Computed values

cadmium tin sulfide (Cd2SnS4) [No. 82] by r2SCAN+rVV10 -> convex hull distance ΔE_hull 40 meV atom⁻¹, cohesive energy per atom 3.27 eV per atom, density ρ 4.46 g/cc, E_form (SOC) -0.629 eV per atom
hafnium cobalt silicide (HfCoSi) [No. 129], (100) surface plane, slab thickness = 5.5 Å by DFT-PBEsol -> specific surface energy 2.7 J m⁻²
DyMoO4F [No. 14], 300 K by DFT-r2SCAN -> median heat-carrier MFP 25 nm, median vg of heat-carrying phonons 2.4 km/s, τ_median of heat-conducting phonons 9.0 ps
Li3BO3 [P21/c], interstitial Li by r2SCAN with HSE06 band edges -> number of singly occupied orbitals in the +1 charge state 0.00, number of singly occupied orbitals in the 0 charge state 1
hafnium nickel nitride (HfNi2N) [No. 14] by DFT-r2SCAN (remark: the magnetic order is undecided) -> max. atomic moment 0.81 μ_B, saturation magnetisation μ_0M_s 0.26 T, magnitude of the spin polarisation of the Fermi-level density of states 59 %, lowest energy among non-FM spin configurations, referenced to FM 0.0 meV per magnetic atom
intermetallic MgCu2Zn [No. 225] by PET-OMAD-S (machine-learned potential) (remark: without LO-TO splitting) -> highest phonon wavenumber at q = 0 (without LO–TO splitting) 289 cm-1
cesium cadmium ruthenium bromide (CsCdRuBr6) [No. 5] by r2SCAN+rVV10 -> mean Ru spin magnetic moment including the spin polarization it induces 1 μ_B
HfTi2GeC4 [P3m1] by DFT-r2SCAN -> lowest ω_opt(Γ) (< 0 if imaginary) 77.70 cm-1, isotropic average of the lattice thermal conductivity tensor at 300 K 38.92 W m-1 K-1, basal-plane (⊥ c) lattice thermal conductivity at T = 300 K 52.23 W m-1 K-1, Tr(κL)/3 at 300 K with zero isotopic mass variance 43.63 W m-1 K-1
Al2SeS2 [No. 109] by r2SCAN+rVV10 -> convex hull distance ΔE_hull 20 meV atom⁻¹, cohesive energy per atom 4.42 eV per atom, density ρ 2.72 g/cc
Al5As3Sb2 [No. 160] by DFT-PBEsol -> lowest ω_opt(Γ) (< 0 if imaginary) 39.57 cm-1
RaMg(CO3)2 [No. 166] by DFT-r2SCAN -> convex hull distance ΔE_hull 0.0 meV atom⁻¹, cohesive energy per atom 5.85 eV per atom, density ρ 4.89 g/cc, E_form (SOC) -2.304 eV per atom
intermetallic LaPd6Sn [No. 123] by DFT-r2SCAN -> hyperbolic spectral bandwidth Δ(ħω) 0.00 eV, mean imaginary part of the interband dielectric function from 800 to 2500 nm 24
NiRhNbO6 [P42nm] by r2SCAN+U and HSE06 (remark: signs depend on the cell's orientation) -> piezoelectric matrix element e15 (stress-charge form) -0.22 C m⁻², piezoelectric matrix element e31 (stress-charge form) 1.78 C m⁻², piezoelectric matrix element e33 (stress-charge form) -1.01 C m⁻²
indium selenide (In6Se7) [No. 11], vacancy on the In sublattice, at (0.47, 0.25, 0.77), Wyckoff 2e, for the growth condition that minimizes the defect's E_f by r2SCAN+rVV10 with HSE06 band edges -> energy of defect formation with the Fermi level at the gap centre -0.11 eV
intermetallic Ru4Rh3Pt2 [No. 12] by DFT-r2SCAN -> single-crystal elastic constant C11 475 GPa, single-crystal elastic constant C12 211 GPa, single-crystal elastic constant C13 207 GPa, single-crystal elastic constant C22 497 GPa, single-crystal elastic constant C23 214 GPa, single-crystal elastic constant C33 482 GPa
KVBr2F4 [No. 12] by r2SCAN+rVV10 -> mh* (3° from a) 3.0 m_e, hole effective mass along b 3.7 m_e, hole effective mass at 3° from the c* axis 6.6 m_e
scandium nickel aluminum germanide (Sc3NiAl3Ge2) [No. 189] by DFT-r2SCAN -> occupation n_3d per Sc atom 1.9, mean energy of the filled scandium 3d states measured from the Fermi level -2.32 eV, occupation n_3d per Ni atom 8.9, mean energy of the filled nickel 3d states measured from the Fermi level -2.62 eV, occupation n_3p per Al atom 2.4, mean energy of the filled aluminum 3p states measured from the Fermi level -3.92 eV
PtAu2In2Bi2 [C2/m] by r2SCAN+rVV10 -> occupation n_5d per Pt atom 9.0, mean energy of the filled platinum 5d states measured from the Fermi level -3.54 eV, occupation n_5d per Au atom 9.6, mean energy of the filled gold 5d states measured from the Fermi level -4.96 eV, occupation n_5s per In atom 1.4, mean energy of the filled indium 5s states measured from the Fermi level -5.43 eV
Ag2Ga2Te3Se [No. 5] by r2SCAN and r2SCAN+rVV10 (remark: signs depend on the cell's orientation) -> electro-optic coefficient r41 -4.02 pm/V, electro-optic coefficient r22 -0.89 pm/V
LaSbO4 [No. 15] by DFT-r2SCAN -> specific heat cv at 298 K 0.357 kJ/(kg K)
Cu2BeGeS4 [No. 82] by AFQMC on cohesion (with the RPA's size correction) -> AFQMC cohesive energy 4.029 eV per atom, fraction of the cohesive energy due to electron correlation 44 %
Hf3B3C [No. 63] by DFT-r2SCAN -> 5d-projected local density of states at the Fermi level per eV per hafnium atom 0.43, 2p-projected local density of states at the Fermi level per eV per boron atom 0.077, 2p-projected local density of states at the Fermi level per eV per carbon atom 0.11
Sc(IO3)3 [R-3] by r2SCAN+rVV10 -> root-mean-square displacement of scandium along the c axis at 298 K 0.100 Å, rms vibrational amplitude of scandium in a direction perpendicular to c at 298 K 0.092 Å, root-mean-square displacement of iodine along the c axis at 298 K 0.111 Å, rms vibrational amplitude of iodine in a direction perpendicular to c at 298 K 0.096 Å, root-mean-square displacement of oxygen along the c axis at 298 K 0.121 Å, rms vibrational amplitude of oxygen in a direction perpendicular to c at 298 K 0.124 Å
neodymium palladium germanide (NdPd2Ge) [No. 62] by DFT-r2SCAN -> resistivity–mean free path product along the worst axis 57.0 ×10⁻¹⁶ Ω m²